Computed values

Within r²SCAN+rVV10, Cs2RbPd3In5 (space group P-3m1) is found to have a volume of the conventional unit cell of 1255 Å³ and a number of formula units Z of 3.
LaNiCu2Zn (space group Imm2) was studied in r2SCAN, where its volume of the conventional unit cell equals 169.2 Å³ and its number of formula units Z equals 2.
CaZrPt2Sn (space group I-4m2) was studied in PBEsol, where its volume of the conventional unit cell equals 216.5 Å³, its number of formula units Z equals 2 and its volume per atom equals 21.65 Å³.
TaAsO5 (space group P4/nmm) was studied in r2SCAN, where its volume of the conventional unit cell equals 178.6 Å³, its number of atoms in the cell equals 14 and its volume per atom equals 12.76 Å³.
MnSnO4 (space group P21/c) was studied in r²SCAN+U, where its volume of the conventional unit cell equals 127.8 Å³ and its number of atoms in the cell equals 12.
Ni5AgSe (space group P4/mmm) was studied in HISS, where its volume of the conventional unit cell equals 87.51 Å³, its number of formula units Z equals 1 and its volume per atom equals 12.50 Å³.
Ca8N2P2TeSe (space group Amm2) was studied in PBEsol, where its volume of the conventional unit cell equals 638.7 Å³, its number of formula units Z equals 2 and its volume per atom equals 22.81 Å³.
Within MACE-MPA-0 (machine-learned potential), Ca2ZnGe2O7 (space group P-421m) is found to have a volume of the conventional unit cell (Z = 2) of 339.7 Å³ and a volume per atom of 14.15 Å³.
L10 PtPd (space group P4/mmm) was studied in EAM (force field), where its volume of the conventional unit cell equals 29.49 Å³ and its number of atoms in the cell equals 2.
Within SevenNet-l3i5 (machine-learned potential), Ba2ScTaO6 (space group P4/mmm) is found to have a volume of the conventional unit cell (10 atoms) of 144.7 Å³ and a volume per atom of 14.46 Å³.
La2RuSe (space group R-3m) was studied in LDA, where its volume of the conventional unit cell (hexagonal axes, 12 atoms) equals 311.6 Å³ and its volume per atom equals 25.97 Å³.
Within PBE, InGe (space group Pm-3m) is found to have a volume of the conventional unit cell of 46.79 Å³ and a number of atoms in the cell of 2.
PdTe2 (space group P-3m1) was studied in optB88-vdW, where its volume of the conventional unit cell (Z = 1) equals 78.73 Å³ and its volume per atom equals 26.24 Å³.
BaCaGa (space group I4mm) was studied in r2SCAN, where its volume of the conventional unit cell (Z = 2) equals 217.6 Å³.
Within r²SCAN+SOC, Ga6NP2As3 (space group P3m1) is found to have a volume of the conventional unit cell (12 atoms) of 239.4 Å³.
Within r2SCAN, BeGeS2Cl2 (space group I41/a) is found to have a volume of the conventional unit cell of 2412 Å³, a number of atoms in the cell of 96 and a volume per atom of 25.12 Å³.